SiAsH (No. 6) by r2SCAN+rVV10 → nearest-neighbour bond length d(Si–H) 1.49 angstrom, nearest-neighbour bond length d(Si–As) 2.37 angstrom
LiAlBr4 (P-42c) by r2SCAN+rVV10 → nearest-neighbour bond length d(Al–Br) 2.31 angstrom, nearest-neighbour bond length d(Li–Br) 2.52 angstrom
NdI₂Br (No. 12) by r2SCAN+rVV10 → nearest-neighbour bond length d(Nd–Br) 2.90 angstrom, nearest-neighbour bond length d(Nd–I) 3.12 angstrom
Y₈PtIn₃ (No. 186) by r²SCAN → nearest-neighbour bond length d(Y–Pt) 2.78 angstrom, nearest-neighbour bond length d(Y–In) 3.09 angstrom